chalcopyrite CdSnP2 (I-42d) was studied in r2SCAN and r2SCAN+rVV10 (remark: signs depend on the cell's orientation), where its ions' part of the Pockels coefficient (r63) equals 0.56 pm/V and its ions' part of the Pockels coefficient (r41) equals 0.56 pm/V.
Within r2SCAN meta-GGA, BaFe2H6 (P6/mmm) is found to have an interband ε2 (0.5 eV) of 12, an interband ε2 (0.75 eV) of 6.9, an interband ε2 (1 eV) of 4.0, an interband ε2 (1.25 eV) of 5.7, an interband ε2 (1.5 eV) of 6.5 and an interband ε2 (2 eV) of 4.4.
Within HISS, Au substituting for Ag in W4Ag (I4/m) (1 in 5) is found to have a density of states within about 0.4 eV of the Fermi level of 0.487 states/eV per atom.
monoclinic Co1 N4 Na2 O12 (#14) was studied in r2SCAN+U, where its energy above hull equals 0.0 meV/atom and its density equals 2.43 g/cm³.
Within r2SCAN meta-GGA, monoclinic As1 Ir2 Sb1 Se2 (#4) (under uniaxial strain of -0.75% in the [001] direction) (remark: without LO-TO splitting) is found to have a highest zone-center phonon of 263 cm⁻¹.
Experiment gives NaAlSiO4 (carnegieite) a size of the birefringence of 0.005 (at 589 nm). Experiment gives NaAlSiO4 (nepheline, P63) a refractive index of 1.542 (at 589 nm). NaAlSiO4 (P213) was studied in r2SCAN meta-GGA (remark: has imaginary modes), where its electronic permittivity equals 2.22, its ionic permittivity equals 4.05, its refractive index equals 1.49, its birefringence equals 0.000, its reflectance below the gap equals 0.039 and its electronic polarisability equals 6.82 Å³ per formula unit.
Within r2SCAN meta-GGA, monoclinic Au1 La2 Pt1 (#11) is found to have a states at the Fermi level of 0.76 per eV per atom.
Within r2SCAN+rVV10, monoclinic Np1 S6 Sc2 Tl2 (#12) is found to have a band centre from the valence band top (filled shells, Np 5f) of -0.59 eV, an electrons per atom (filled shells, S 3p) of 4.6 and a band centre from the valence band top (filled shells, S 3p) of -2.19 eV.
Within r2SCAN+rVV10, the (1 1 1) surface of fluorite-type BaCl₂ (terminated by Cl over Ba) is found to have a surface energy of 0.3 J/m².
Within r2SCAN meta-GGA, the (1 0 1) surface of orthorhombic RhSi (terminated by Si over Si and 2 Rh) is found to have a tensile surface stress averaged over directions of 3.2 N/m.
Within AM05, rhombohedral Al3 As2 In1 Sb2 (#160) (under biaxial strain of -1.5% in the (0001) plane) is found to have a computed band gap of 0.4 eV.
Within r2SCAN meta-GGA, CsCl-type GdZn is found to have a permittivity at 633 nm (ε1) of 0.45 and a permittivity at 633 nm (ε2) of 20.
Within r2SCAN with HSE06 band edges, O vacancy in rock-salt BaO (Fm-3m) (remark: further charges may be stable) is found to have a zero phonon line (hole capture at charge +1) of 2.30 eV, a relaxation energy (hole capture at charge +1) of 0.59 eV, a mean phonon energy (hole capture at charge +1) of 38 meV, a lower bound on the Huang Rhys factor (hole capture at charge +1) of 15.4, a classical barrier to nonradiative capture (hole capture at charge +1) of 1.25 eV and an emission peak if radiative (hole capture at charge +1) of 1.72 eV.
Within r2SCAN with HSE06 band edges, the V_Si defect in tetragonal Al2 Be1 N4 Si1 (#121) (at the defect's most favorable μ limit) is found to have a formation energy with Fermi level at valence band top (charge +4) of 2.48 eV, a formation energy with Fermi level at valence band top (charge +3) of 3.46 eV, a formation energy with Fermi level at valence band top (charge +2) of 4.65 eV, a formation energy with Fermi level at valence band top (charge +1) of 6.77 eV, a formation energy with Fermi level at valence band top (charge -1) of 10.58 eV and a formation energy with Fermi level at valence band top (charge -2) of 13.93 eV.
Within r2SCAN meta-GGA, tetragonal Ga3 Rh4 Sn1 (#123) is found to have a density of 10.66 g/cm³, a cohesive energy of 4.80 eV/atom and a states at Fermi level of 0.311 per eV per atom.
Within r2SCAN+U+rVV10 shifted to the HSE06 gap, NiNCl2 (C2/m) is found to have an onset of direct absorption at 1 per μm of 4.94 eV, a computed onset above band gap of 0.72 eV, an onset of direct absorption at 10 per μm of 4.96 eV, a direct absorption at 589 nm of 0.00 per μm and an efficiency of an ideal solar cell 0.5 μm thick by direct absorption of 0.0 %.
orthorhombic Al2 Ge1 Mn3 (#65) was studied in GGA-PBEsol, where its phonon-limited resistivity at 300 K equals 42 μΩ cm.
Within r2SCAN with HSE06 band edges, the Ca_Ag defect in α-AgI₃O₈ (Wyckoff position 2b (0.5, 0, 0.03), chemical potentials fixed by the host's decomposition products) (remark: further charges may be stable) is found to have a formation energy with Fermi level at valence band top (charge +1) of -0.75 eV.
Within r2SCAN+U, rhombohedral Co2 O6 Pb1 Sb1 (#146) is found to have a mean Bader charge (Pb) of 1.51 e, a mean Bader charge (Co) of 1.43 e, a mean Bader charge (Sb) of 2.97 e and a mean Bader charge (O) of -1.22 e.
orthorhombic Be1 Lu1 Na1 Se3 (#63) was studied in r2SCAN meta-GGA, where its volume equals 23 Å³ per atom.
Within rev-vdW-DF2, hexagonal As1 Pt1 Y1 (#194) is found to have a volume of 20 Å³ per atom.
rhombohedral Eu1 N5 Np4 (#166) was studied in HSE06 hybrid DFT, where its computed band gap equals 0.0 eV.
cubic Cd1 Cs2 F6 Pb1 (#225) was studied in r2SCAN meta-GGA, where its electron effective mass equals 0.77 electron masses.
Within r2SCAN-L, Hf3Te2 (I4/mmm) is found to have a density of states within about 0.2 eV of the Fermi level of 0.464 states/eV per atom.